We ran HSE06 hybrid DFT on interstitial H in zinc-blende GaAs (space group F-43m) and found that its metastable (0/−) thermodynamic transition level above the valence band edge is 0.43 eV and its metastable (0/−) thermodynamic transition level below the conduction band edge is 0.92 eV.
When a pair made of substitutional silicon on the aluminum site and a vacancy on the aluminum sublattice in α-Al2O3 is calculated with HSE06 hybrid DFT (remark: Si_Al–v_Al(-4) may not be converged; Si_Al–v_Al can rearrange into a lower defect), the metastable (3−/4−) thermodynamic transition level above the valence band edge is 7.59 eV and the metastable (3−/4−) thermodynamic transition level below the conduction band edge is 0.52 eV.
When Al on Zr's site next to Sr on Hf's site in HfZrO4 (space group Pc) (an ordered alloy) is calculated with r2SCAN meta-GGA, the metastable (2−/3−) thermodynamic transition level above the valence band edge is 0.83 eV.
When a pair made of substitutional silicon on the gallium site and a vacancy on the oxygen sublattice in monoclinic Ga2O3 is calculated with r2SCAN meta-GGA, the metastable (2+/+) thermodynamic transition level above the valence band edge is 1.19 eV.
When a pair made of substitutional nitrogen on the oxygen site and substitutional yttrium on the hafnium site in zircon-type HfSiO4 is calculated with r2SCAN meta-GGA (remark: the host may rearrange around N_O–Y_Hf(+1)), the metastable (2+/+) thermodynamic transition level above the valence band edge is -0.05 eV.